First-principles data

cubic cesium fluoride (100)/1:2 ordered perovskite barium magnesium niobate (01-11) interface by r2SCAN+rVV10 with HSE06 band edges -> valence band discontinuity ΔE_v (positive if higher in the film) -1.72 eV, conduction band discontinuity ΔE_c (positive if higher in the film) 1.36 eV
cubic gallium nitride (111)A/rhombohedral yttrium oxyfluoride (0001) interface by r2SCAN+rVV10 with HSE06 band edges -> valence band discontinuity ΔE_v (positive if higher in the film) 1.57 eV, conduction band discontinuity ΔE_c (positive if higher in the film) -2.08 eV
tetragonal silver indium selenide (101)/CsCl-type thallium chloride (110) interface by r2SCAN+rVV10 with HSE06 band edges -> valence band discontinuity ΔE_v (positive if higher in the film) 0.99 eV
tetragonal HgCdTe2 (112) [zincblende (110)]/tetragonal silver aluminum selenide (101) interface by r2SCAN+rVV10 with HSE06 band edges -> valence band discontinuity ΔE_v (positive if higher in the film) 0.845 eV, conduction band discontinuity ΔE_c (positive if higher in the film) -1.03 eV
tetragonal praseodymium oxybromide (001)/c-BN (100) interface by r2SCAN+rVV10 with HSE06 band edges (remark: 4f levels left out) -> valence band discontinuity ΔE_v (positive if higher in the film) -1.49 eV, conduction band discontinuity ΔE_c (positive if higher in the film) -1.91 eV
tetragonal cadmium tin phosphide (110)/tetragonal copper gallium telluride (110) interface by r2SCAN+rVV10 with dielectric-dependent hybrid r2SCAN band edges (remark: not checked against measurements) -> valence band discontinuity ΔE_v (positive if higher in the film) -0.64 eV, conduction band discontinuity ΔE_c (positive if higher in the film) -0.48 eV
orthorhombic Ba2ZnSb2 (110)/tetragonal silver gallium selenide (101) interface by r2SCAN+rVV10 with HSE06 band edges -> valence band discontinuity ΔE_v (positive if higher in the film) 0.90 eV, conduction band discontinuity ΔE_c (positive if higher in the film) 0.13 eV
tetragonal Zr3GeO8 (001)/monoclinic indium tantalate (010) interface by r2SCAN+rVV10 with HSE06 band edges -> valence band discontinuity ΔE_v (positive if higher in the film) 0.15 eV, conduction band discontinuity ΔE_c (positive if higher in the film) 0.50 eV